{"formula": "FeCo2Ni5", "sg": "P2/m, no. 10", "xc": "HSE06", "conventional cell volume [Å³]": 91.29, "number of formula units Z": 1}
{"formula": "Ca2YF7", "sg": "C2/c", "xc": "r2SCAN", "conventional cell volume (40 atoms) [Å³]": 509.2}
{"formula": "Zr6ZnSb2", "sg": "P-62m", "xc": "r2SCAN", "volume of the conventional unit cell [Å³]": 197.6, "number of formula units Z": 1}
{"formula": "Al5InP5As", "sg": "R3, no. 146", "xc": "PET-OMAD-S (machine-learned potential)", "unit-cell volume (hexagonal axes) [Å³]": 777.1, "number of atoms in the cell": 36}
{"formula": "AuZn", "sg": "P2_13, no. 198", "xc": "r2SCAN", "conventional cell volume (Z = 4) [Å³]": 127.0}
{"formula": "ZrPtZn2", "sg": "Fm-3m", "xc": "r2SCAN", "conventional cell volume [Å³]": 249.4, "number of formula units Z": 4}
{"formula": "BaMg2ZnGa", "sg": "I4mm", "xc": "HSE06", "unit cell volume [Å³]": 264.1, "number of atoms in the cell": 10, "volume per atom [Å³]": 26.41}
{"formula": "MgCu2VTe4", "sg": "I-42m, no. 121", "xc": "r2SCAN+rVV10", "cell volume (16 atoms) [Å³]": 446.5}
{"formula": "CoAgAl2", "sg": "P4/mmm, no. 123", "xc": "PBEsol", "unit cell volume (Z = 1) [Å³]": 54.45}
{"formula": "hexagonal diamond Sn", "sg": "P6_3/mmc, no. 194", "xc": "PBEsol", "unit cell volume (4 atoms) [Å³]": 138.8}
{"formula": "Ag2PbBiF8", "sg": "P-1", "xc": "r2SCAN", "volume of the unit cell [Å³]": 184.6, "number of formula units Z": 1}
{"formula": "LuSnSbO6", "sg": "P312", "xc": "r2SCAN", "volume of the unit cell (9 atoms) [Å³]": 114.4}
{"formula": "TiMoPtAl5", "sg": "Pmm2, no. 25", "xc": "PET-OMat-S (machine-learned potential)", "volume of the unit cell [Å³]": 123.1, "number of formula units Z": 1}
{"formula": "Cs3Cu2I5", "sg": "Pnma, no. 62", "xc": "r2SCAN+rVV10", "unit cell volume (Z = 4) [Å³]": 1652}
{"formula": "SiSSe", "sg": "P2_1/c, no. 14", "xc": "rev-vdW-DF2", "conventional cell volume [Å³]": 297.6, "number of formula units Z": 4}
{"formula": "ErUN2", "sg": "P4/mmm, no. 123", "xc": "r2SCAN", "unit cell volume [Å³]": 57.20, "number of formula units Z": 1}
{"formula": "HgZnSTe", "sg": "R3m, no. 160", "xc": "PBEsol", "unit-cell volume (hexagonal axes) [Å³]": 319.0, "number of formula units Z": 3, "volume per atom [Å³]": 26.58}
{"formula": "fcc Ir", "xc": "PBE", "cell volume V (4 atoms) [Å³]": 58.06}
{"formula": "Mg4MnO5", "sg": "P-6m2, no. 187", "xc": "r2SCAN+U", "unit-cell volume [Å³]": 96.30, "number of atoms in the cell": 10}
{"formula": "ZnGeAs2", "sg": "R3m, no. 160", "xc": "PET-OMAD-S (machine-learned potential)", "unit cell volume (hexagonal axes, Z = 3) [Å³]": 271.5, "volume per atom [Å³]": 22.63}
{"formula": "ZrSi3O8", "sg": "Pm, no. 6", "xc": "SevenNet-0 (machine-learned potential)", "volume of the unit cell (Z = 1) [Å³]": 172.6, "volume per atom [Å³]": 14.39}
{"formula": "Ag2Nb2N3F3", "sg": "C2, no. 5", "xc": "r2SCAN", "volume of the unit cell (Z = 2) [Å³]": 260.0}
{"formula": "Ag3Sn", "sg": "P6_3/mmc, no. 194", "xc": "PBEsol", "volume of the conventional unit cell (8 atoms) [Å³]": 145.5}
{"formula": "EuRh4SbAs2", "sg": "P4/mmm, no. 123", "xc": "r2SCAN", "cell volume V (Z = 1) [Å³]": 146.2}